r²SCAN predicts that Pb-substituted NiSn (4 of 10 Sn sites) (remark: it fails the test of stability) has a volume change on forming from the elements of -10.6 %, a heat of formation of -0.131 eV/atom and an energy above competing phases of 0.069 eV/atom.
r²SCAN predicts that TiZrCSe [P3̄m1, No. 164] has an energy above hull of 29 meV/atom, a cohesive energy of 6.40 eV/atom, a states at Fermi level of 0.19 per eV per atom, an unenhanced Sommerfeld coefficient of 1.76 mJ/(mol K²) and a density of 6.37 g/cm³.
r²SCAN gives NiCo₁₄Cr [P4/mmm, No. 123] an energy above hull of 67 meV/atom, a cohesive energy of 4.58 eV/atom, a states at Fermi level of 0.69 per eV per atom, an unenhanced Sommerfeld coefficient of 26.1 mJ/(mol K²) and a density of 8.89 g/cm³.
r2SCAN+rVV10 predicts that Sn₅CaTe₆ [C2/m, No. 12] has a vibrational entropy (50 K) of 130 J/(mol K), a vibrational entropy (100 K) of 289 J/(mol K), a vibrational entropy (200 K) of 481 J/(mol K), a vibrational entropy (298 K) of 599 J/(mol K), a vibrational entropy (600 K) of 805 J/(mol K) and a vibrational entropy (1000 K) of 959 J/(mol K).
PBEsol+DMFT gives Al₃Ga₂RuSc₃ [P6̄2m, No. 189] an electronic heat capacity coefficient γ of 10.332 mJ/(mol K²).
r2SCAN+U gives Co₂NiF₆ [P4₂/mnm, No. 136] a vibrational entropy (50 K) of 10.8 J/(mol K), a vibrational entropy (100 K) of 49.5 J/(mol K), a vibrational entropy (200 K) of 135.0 J/(mol K), a vibrational entropy (298 K) of 205.2 J/(mol K), a vibrational entropy (600 K) of 349.2 J/(mol K) and a vibrational entropy (1000 K) of 460.8 J/(mol K).
r²SCAN gives BiSnAg₆ [Pmm2, No. 25] an energy above hull of 50 meV/atom, a cohesive energy of 2.80 eV/atom, a states at Fermi level of 0.25 per eV per atom, an unenhanced Sommerfeld coefficient of 4.72 mJ/(mol K²), a density of 10.27 g/cm³ and a formation energy with spin-orbit coupling of 0.061 eV/atom.
r²SCAN predicts that Au₃AgSc [Cm, No. 8] has an energy above hull of 35 meV/atom, a cohesive energy of 3.96 eV/atom, a states at Fermi level of 0.29 per eV per atom, an unenhanced Sommerfeld coefficient of 3.45 mJ/(mol K²), a density of 13.95 g/cm³ and a formation energy with spin-orbit coupling of -0.537 eV/atom.
r²SCAN predicts that YPS [Pnma, No. 62] has an isochoric heat capacity (50 K) of 12.0 J/(mol K), an isochoric heat capacity (100 K) of 36.3 J/(mol K), an isochoric heat capacity (200 K) of 59.7 J/(mol K), an isochoric heat capacity (298 K) of 67.2 J/(mol K), an isochoric heat capacity (600 K) of 72.9 J/(mol K) and an isochoric heat capacity (1000 K) of 74.1 J/(mol K).
r²SCAN gives RhMo₂Ti₅ [Pbam, No. 55] an energy above hull of 33 meV/atom, a cohesive energy of 5.30 eV/atom, a states at Fermi level of 0.74 per eV per atom, an unenhanced Sommerfeld coefficient of 14.00 mJ/(mol K²) and a density of 6.99 g/cm³.
r²SCAN gives Cu3AuAl2 [C2/m] an energy above hull of 95 meV/atom, a cohesive energy of 3.89 eV/atom, a states at Fermi level of 0.22 per eV per atom, an unenhanced Sommerfeld coefficient of 3.12 mJ/(mol K²), a density of 9.02 g/cm³ and a formation energy with spin-orbit coupling of -0.190 eV/atom.
In experiments on MnSi (B20, P213) at ambient pressure, the Sommerfeld coefficient is 36.8 mJ/(mol K²) (polycrystal, zero field, 2-18 K fit including magnetic spin-wave term, relaxation calorimetry). PBEsol+DMFT gives B20 MnSi [P213] (at 15 GPa) an electronic heat capacity coefficient γ of 8.800 mJ/(mol K²).
PBEsol+DMFT gives HfTiN₂ [R3̄m, No. 166] an electronic heat capacity coefficient γ of 4.360 mJ/(mol K²).
r²SCAN predicts that CuPd [R3̄m, No. 166] has an energy above hull of 38 meV/atom, a cohesive energy of 4.08 eV/atom, a states at Fermi level of 0.45 per eV per atom, an unenhanced Sommerfeld coefficient of 2.12 mJ/(mol K²) and a density of 10.56 g/cm³.
In the lab, Sc2O2S (P63/mmc) shows a standard entropy of 90.8 J/(mol K) (hexagonal, 298 K). r2SCAN, harmonic gives Sc₂O₂S [P6₃/mmc, No. 194] a ratio of the lowest phonon gap's upper edge to its lower (1 if there is no gap) by r2SCAN of 1, a zero-point energy by r2SCAN of 62.1 meV per atom and a vibrational entropy at 298 K by r2SCAN of 90.0 J/(mol K).
r²SCAN predicts that Zn₂CuPd₆ [P4₂/mnm, No. 136] has an energy above hull of 0.0 meV/atom, a cohesive energy of 3.85 eV/atom, a states at Fermi level of 0.21 per eV per atom, an unenhanced Sommerfeld coefficient of 4.50 mJ/(mol K²) and a density of 10.86 g/cm³.
r²SCAN gives Ir₂YSi₂ [I4/mmm, No. 139] an isochoric heat capacity (50 K) of 27.0 J/(mol K), an isochoric heat capacity (100 K) of 62.5 J/(mol K), an isochoric heat capacity (200 K) of 97.5 J/(mol K), an isochoric heat capacity (298 K) of 110.5 J/(mol K), an isochoric heat capacity (600 K) of 121.0 J/(mol K) and an isochoric heat capacity (1000 K) of 123.5 J/(mol K).
r²SCAN predicts that NiCuAs6 [C2/m] has an energy above hull of 44 meV/atom, a cohesive energy of 3.29 eV/atom, a states at Fermi level of 0.48 per eV per atom, an unenhanced Sommerfeld coefficient of 9.04 mJ/(mol K²) and a density of 6.29 g/cm³.
PBEsol+DMFT gives AuNi₂Y₃ [P4/mmm, No. 123] an electronic heat capacity coefficient γ of 10.992 mJ/(mol K²).
r²SCAN predicts that SnGa₅In₄ [P4/nmm, No. 129] has an energy above hull of 82 meV/atom, a cohesive energy of 2.62 eV/atom, a states at Fermi level of 0.42 per eV per atom, an unenhanced Sommerfeld coefficient of 10.0 mJ/(mol K²), a density of 6.67 g/cm³ and a formation energy with spin-orbit coupling of 0.081 eV/atom.
r2SCAN, harmonic gives Zr₇Hf₆AsN₁₂ [P6̄m2, No. 187] a ratio of the lowest phonon gap's upper edge to its lower (1 if there is no gap) by r2SCAN of 1.61, a zero-point energy by r2SCAN of 61.7 meV per atom and a vibrational entropy at 298 K by r2SCAN of 530 J/(mol K).
Experiment gives Ti0.25Nb0.75 (alloy, Im-3m) a Sommerfeld coefficient of 10.4 mJ/(mol K²) (normal state, low-temperature specific heat). r²SCAN gives Nb₃Ti [P4/mmm, No. 123] an energy above hull of 38 meV/atom, a cohesive energy of 5.96 eV/atom, a states at Fermi level of 1.31 per eV per atom, an unenhanced Sommerfeld coefficient of 12.36 mJ/(mol K²) and a density of 7.62 g/cm³.
r2SCAN+rVV10 predicts that PuIF [P4/nmm, No. 129] has an energy above hull of 31 meV/atom, a cohesive energy of 4.56 eV/atom, a states at Fermi level of 0.71 per eV per atom, an unenhanced Sommerfeld coefficient of 5.01 mJ/(mol K²), a density of 9.03 g/cm³ and a formation energy with spin-orbit coupling of -2.430 eV/atom.
PET-OMAD-S (machine-learned potential) gives Al₅GaN₅As [R3, No. 146] a lowest optical phonon at the zone centre (negative if imaginary) of 144.3 cm⁻¹, a mean linear thermal expansion coefficient at 300 K of 3.775 10⁻⁶/K, a mean Grüneisen parameter at 300 K of 0.739, a heat capacity at constant pressure at 300 K of 211.7 J/(mol K) and an entropy at 298.15 K of 177.8 J/(mol K).